Computed values

Formula	Symmetry	Method	Result
KLiMnO2	No. 12	r2SCAN+U	avg. Bader vol. (K) 18.4 Å³; avg. Bader vol. (Li) 2.9 Å³; avg. Bader vol. (Mn) 12.4 Å³; avg. Bader vol. (O) 16.7 Å³
Ba4RhIr2O10	No. 36	r2SCAN meta-GGA	avg. Bader vol. (Ba) 22.7 Å³; avg. Bader vol. (Rh) 11.0 Å³; avg. Bader vol. (Ir) 11.5 Å³; avg. Bader vol. (O) 12.8 Å³
C6H8N3O9PPb	No. 2	r2SCAN+rVV10	avg. Bader vol. (Pb) 21.9 Å³; avg. Bader vol. (C) 10.6 Å³; avg. Bader vol. (P) 3.5 Å³; avg. Bader vol. (O) 15.6 Å³; avg. Bader vol. (N) 8.1 Å³; avg. Bader vol. (H) 4.8 Å³
CaAg6F12	No. 1	r2SCAN meta-GGA	avg. Bader vol. (Ag) 17.4 Å³; avg. Bader vol. (Ca) 11.6 Å³; avg. Bader vol. (F) 14.3 Å³
RbPuSeS	No. 160	r2SCAN+rVV10	avg. Bader vol. (Rb) 28.5 Å³; avg. Bader vol. (Pu) 21.3 Å³; avg. Bader vol. (Se) 36.6 Å³; avg. Bader vol. (S) 34.0 Å³
ScRhAgAu	No. 47	r2SCAN meta-GGA	avg. Bader vol. (Sc) 10.1 Å³; avg. Bader vol. (Rh) 18.9 Å³; avg. Bader vol. (Ag) 16.7 Å³; avg. Bader vol. (Au) 20.6 Å³
Ti3Co5B2	No. 127	r2SCAN meta-GGA	avg. Bader vol. (Ti) 9.2 Å³; avg. Bader vol. (Co) 12.8 Å³; avg. Bader vol. (B) 8.2 Å³
Y10Ga3Sb3	P-62m	r2SCAN meta-GGA	avg. Bader vol. (Y) 19.8 Å³; avg. Bader vol. (Ga) 36.7 Å³; avg. Bader vol. (Sb) 40.2 Å³
Na3PuCl8	No. 3	r2SCAN+U	avg. Bader vol. (Na) 9.6 Å³; avg. Bader vol. (Pu) 18.1 Å³; avg. Bader vol. (Cl) 35.6 Å³
Sc3Ru3SiSb2	No. 189	r2SCAN meta-GGA	avg. Bader vol. (Sc) 10.7 Å³; avg. Bader vol. (Ru) 20.3 Å³; avg. Bader vol. (Si) 12.9 Å³; avg. Bader vol. (Sb) 26.2 Å³
Rh3AuZn4	Pmmm	r2SCAN meta-GGA	avg. Bader vol. (Rh) 16.5 Å³; avg. Bader vol. (Au) 18.3 Å³; avg. Bader vol. (Zn) 10.6 Å³
Sc5Mg2Pd2Pt	No. 127	r2SCAN meta-GGA	avg. Bader vol. (Sc) 13.4 Å³; avg. Bader vol. (Mg) 16.6 Å³; avg. Bader vol. (Pd) 36.5 Å³; avg. Bader vol. (Pt) 35.9 Å³
RbSmHgTe3	Cmcm	r2SCAN+rVV10	avg. Bader vol. (Rb) 29.1 Å³; avg. Bader vol. (Sm) 19.9 Å³; avg. Bader vol. (Hg) 26.8 Å³; avg. Bader vol. (Te) 45.7 Å³
Y2CoPdO6	P21/c	r2SCAN+U	avg. Bader vol. (Y) 12.0 Å³; avg. Bader vol. (Co) 8.4 Å³; avg. Bader vol. (Pd) 10.8 Å³; avg. Bader vol. (O) 11.8 Å³
ZrTi5Co4	P4/mmm	r2SCAN meta-GGA	avg. Bader vol. (Zr) 21.2 Å³; avg. Bader vol. (Ti) 11.2 Å³; avg. Bader vol. (Co) 17.3 Å³
NaSr2PuO6	No. 14	r2SCAN+U	avg. Bader vol. (Na) 7.8 Å³; avg. Bader vol. (Sr) 17.0 Å³; avg. Bader vol. (Pu) 12.7 Å³; avg. Bader vol. (O) 15.4 Å³